DFT results

- InPd₄La₂Ge₃ (P4̄m2, No. 115): r2SCAN E_form -0.9 eV atom⁻¹
- MoOAsF₉ (P2₁/c, No. 14): r²SCAN with spin–orbit coupling spin-splitting energy ΔE (VB) 0.00 meV, valence-band spin-splitting constant 0.00 eV Å, magnitude of the conduction-band spin splitting 0.00 meV, spin-splitting coefficient αCB 0.00 eV Å
- BaCu2GeS4 (P3121), interstitial H: r²SCAN with HSE06 band edges (remark: further charges may be stable) no-phonon line energy for electron trapping by the defect in charge state +1 1.30 eV, reorganization energy for electron capture by the q = +1 defect 1.12 eV
- Pd₂W₃ (I4/mmm, No. 139), +1% biaxial strain in the (110) plane: TM D(E) averaged from about 0.2 eV below to about 0.2 eV above EF 0.758 states/eV per atom
- RbMn3FeO8 (Cm): r²SCAN+U n-type DOS effective mass 7.7 m_e, effective density of states at the conduction band edge at room temperature 5.4e+20 per cm³, energy offset of the next same-spin conduction band 0.02 eV, effective mass of holes 6.8 m_e, DOS effective mass m*_DOS (holes) 8.6 m_e, valence-band effective DOS at room temperature 6.3e+20 per cm³
- rock-salt LaN (Fm-3m): vdW-DF3-opt2 E_form -1.5 eV atom⁻¹; vs experiment: formation enthalpy -1.552 eV/atom (298 K)
- CdLiGe (P2₁/c, No. 14): r2SCAN volume per atom 21 Å3/atom
- scheelite-type strontium molybdate(VI), (101)-oriented surface, Sr-terminated, with O beneath, from the bulk band edges: r2SCAN surface IP 6.0 eV